Computed values

formula  symmetry  method  remark  result
elpasolite caesium lithium yttrium chloride  -  PBEsol  -  cell volume 1111 Å³; number of atoms in the cell 40
MgCdZnTe$_{3}$  C2, no. 5  AM05  -  cell volume (Z = 2) 392.1 Å³
NaLiTe  F-43m, no. 216  PET-OMat-S (machine-learned potential)  -  cell volume (Z = 4) 340.6 Å³
NiPd$_{2}$S$_{6}$  P2$_{1}$/c, no. 14  r2SCAN+rVV10  -  cell volume 330.3 Å³; number of atoms in the cell 18
CsRbK2OI2  I4mm  PBEsol  -  cell volume (Z = 2) 526.0 Å³
AlSc$_{2}$In  Cmcm, no. 63  HSEsol  -  cell volume 323.8 Å³; number of atoms in the cell 16
AsGaSe$_{2}$Te  R3m, no. 160  PBE+D3(BJ)  -  cell volume (hexagonal axes, Z = 3) 353.2 Å³; volume per atom 23.55 Å³
CsBeCl3  Pm-3m  r2SCAN+rVV10  -  cell volume 109.5 Å³; number of formula units Z 1; volume per atom 21.91 Å³
Si$_{7}$C  P-43m, no. 215  PET-OMAD-S (machine-learned potential)  -  cell volume (8 atoms) 137.5 Å³
CoTeSe  Pmn2$_{1}$, no. 31  r²SCAN  -  cell volume (Z = 2) 119.2 Å³; volume per atom 19.87 Å³
In5AlN6  P2/m  PBEsol  -  cell volume 142.7 Å³; number of atoms in the cell 12
MnPd$_{4}$  I4/m, no. 87  r²SCAN  not the ground state  cell volume 149.6 Å³; number of atoms in the cell 10
Ga2Al2As3Sb  P3m1  LDA  -  cell volume (8 atoms) 191.5 Å³
K$_{4}$BaH$_{6}$  Cmcm, no. 63  r²SCAN  -  cell volume (44 atoms) 972.0 Å³
Al$_{5}$InAs$_{6}$  P31m, no. 157  PBEsol  -  cell volume (12 atoms) 283.3 Å³
SrMgAl$_{2}$Ge$_{2}$  P-3m1, no. 164  PET-OMAD-S (machine-learned potential)  -  cell volume (6 atoms) 125.5 Å³